First-principles data

| Formula | Symmetry | Method | Result |
|---|---|---|---|
| Ti4Nb4Ir | I4/mmm | r2SCAN meta-GGA | abs. cross section per particle volume (small sphere in water, 400–700 nm) 12 μm²/μm³; abs. cross section per particle volume (small sphere in water, 700–1350 nm) 3.7 μm²/μm³ |
| AgFe2GaTe4 | I-42m | r²SCAN+rVV10 | specific heat at constant volume at 298 K 0.240 J g⁻¹ K⁻¹ |